DFT results

formula	symmetry	theory	result
cubic Cs₂NaYAt₆	Fm-3m, cubic	r2SCAN+rVV10	Y–At nearest-neighbor distance 3.08 Å; Na–At nearest-neighbor distance 3.14 Å; Cs–At nearest-neighbor distance 4.40 Å
tetragonal Ca₂GaBi₄	I4/mmm, tetragonal	r2SCAN+rVV10	first-neighbor distance r(Bi–Bi) 3.34 Å; Ca–Ga nearest-neighbor distance 3.34 Å
trigonal PbPaUS₆	P-31c, trigonal	r2SCAN+rVV10	U–S nearest-neighbor distance 2.61 Å; Pa–S nearest-neighbor distance 2.64 Å; Pb–S nearest-neighbor distance 2.95 Å
MnPtSi	Pnma	r²SCAN	Pt–Si nearest-neighbor distance 2.35 Å; Mn–Si nearest-neighbor distance 2.59 Å
rhombohedral Sb₂SiTe₄	R-3m, rhombohedral	r2SCAN+rVV10	Si–Te nearest-neighbor distance 2.91 Å; Sb–Te nearest-neighbor distance 2.99 Å
monoclinic K₂AcPuO₆	P2₁/c, monoclinic	r²SCAN	Pu–O nearest-neighbor distance 2.01 Å; Ac–O nearest-neighbor distance 2.46 Å; K–O nearest-neighbor distance 2.79 Å
Fr2NaPbF6	Fm-3m	r²SCAN	Pb–F nearest-neighbor distance 2.26 Å; Na–F nearest-neighbor distance 2.35 Å; Fr–F nearest-neighbor distance 3.26 Å
cubic NaEuTlSn	F-43m, cubic	r²SCAN	Eu–Sn nearest-neighbor distance 3.34 Å; Eu–Tl nearest-neighbor distance 3.34 Å; Na–Tl nearest-neighbor distance 3.34 Å
monoclinic Na₂Zn₂O₃	P2₁/c, monoclinic	r²SCAN	Zn–O nearest-neighbor distance 1.94 Å; Na–O nearest-neighbor distance 2.32 Å
hexagonal PdIn₆Sb₂	P-62m, hexagonal	r2SCAN+rVV10	Pd–In nearest-neighbor distance 2.84 Å; In–Sb nearest-neighbor distance 3.03 Å
monoclinic KFe(CO₃)(PO₄)	P2₁, monoclinic	r2SCAN+U	C–O nearest-neighbor distance 1.24 Å; P–O nearest-neighbor distance 1.53 Å; Fe–O nearest-neighbor distance 1.90 Å; K–O nearest-neighbor distance 2.66 Å
tetragonal Na₆BaHg₂	P4/mmm, tetragonal	r²SCAN	first-neighbor distance r(Hg–Hg) 3.00 Å; Na–Hg nearest-neighbor distance 3.17 Å; first-neighbor distance r(Na–Na) 3.43 Å; Ba–Hg nearest-neighbor distance 3.75 Å